Computed values

With PET-OMATPES (a learned potential that was trained on r2SCAN), at its own relaxed structure and not DFT's, we obtain for NbN [Fm-3m] a unit cell volume (8 atoms) of 88.08 Å³.

With LAK, we obtain for dwornikite (NiSO4·H2O) a unit-cell volume of 346.7 Å³ and a number of atoms in the cell of 36.

Calculations on InGeTe [#166] with rVV10 yield a volume of the unit cell (hexagonal axes, Z = 6) of 589.4 Å³ and a volume per atom of 32.75 Å³.

With GGA-PBEsol, we obtain for NiNbGe [#129] a volume of the unit cell (Z = 2) of 84.21 Å³.

Calculations on ScInO3 [#10] with SevenNet-0 (machine-learned potential) yield a unit cell volume (10 atoms) of 122.6 Å³.

With PBE+U, we obtain for NbWO4 [Cmmm] a unit cell volume of 139.5 Å³ and a number of atoms in the cell of 12.

With r²SCAN, we obtain for La2CuLiSi2 [Amm2] a volume of the unit cell (12 atoms) of 267.4 Å³ and a volume per atom of 22.29 Å³.

Calculations on ordered Ge0.5Sn0.5Se0.25S0.25Te0.5 [#6] with GGA-PBEsol yield a unit cell volume (16 atoms) of 412.2 Å³ and a volume per atom of 25.76 Å³.

Calculations on Ag5Mn [#38] with r²SCAN (remark: not the ground state) yield a unit cell volume (Z = 2) of 205.7 Å³.

With PET-OMat-S (machine-learned potential), we obtain for GaMg2Si [#5] a cell volume of 156.1 Å³ and a number of formula units Z of 2.

Calculations on ordered Ga0.5Al3.5NAs3 [#6] with r²SCAN yield a unit-cell volume (16 atoms) of 309.9 Å³ and a volume per atom of 19.37 Å³.

Calculations on BaZrTe3 [Pnma] with r²SCAN yield a conventional cell volume (20 atoms) of 686.9 Å³.

Calculations on Al4InBP6 [#8] with r²SCAN yield a unit cell volume of 474.3 Å³ and a number of atoms in the cell of 24.

With GGA-PBEsol, we obtain for In2SbAs [#1] a cell volume of 376.1 Å³ and a number of formula units Z of 3.

Calculations on icosahedral boron arsenide (B6As) with optB88-vdW yield a conventional cell volume (hexagonal axes, 42 atoms) of 391.4 Å³.

With GGA-PBE, we obtain for PtOs2ReTi4 [#139] a unit-cell volume (Z = 2) of 241.8 Å³.

Calculations on perovskite rubidium manganese trifluoride with HSEsol yield a unit-cell volume (5 atoms) of 73.95 Å³ and a volume per atom of 14.79 Å³.

With DFT-LDA, we obtain for ZnCd3O4 [Pm-3m] a unit cell volume of 95.20 Å³ and a number of atoms in the cell of 8.

Calculations on zirconium orthosilicate (ZrSiO4) [#216] with rigid-ion Morse (force field) yield a volume of the conventional unit cell (Z = 4) of 584.9 Å³.

Calculations on Sc6GeTe2S3 [#5] with PET-OMat-S (machine-learned potential) yield a volume of the unit cell (24 atoms) of 505.1 Å³ and a volume per atom of 21.05 Å³.

With rev-vdW-DF2, we obtain for GeScSbTe4 [#160] a cell volume (hexagonal axes) of 629.3 Å³ and a number of formula units Z of 3.

With PET-OMAD-S (machine-learned potential), we obtain for Pt2Cu [Fd-3m] a unit cell volume (24 atoms) of 381.4 Å³ and a volume per atom of 15.89 Å³.

With AM05, we obtain for BaPdSe2O6 [C2/c] a cell volume V (40 atoms) of 683.4 Å³.

With PBE+D3(BJ), we obtain for ordered Bi2In0.5Ga0.5SbTe6 [#6] a volume of the conventional unit cell of 633.0 Å³, a number of atoms in the cell of 20 and a volume per atom of 31.65 Å³.